Crystal; Space group; Theory; Remark; Total magnetic moment per formula unit [μB]
GdBi16InAs6Te18; P1, #1; r²SCAN+rVV10; the magnetic order is undecided; 7.00
KHgUCl6; P-31c, #163; r²SCAN+rVV10; -; 0.00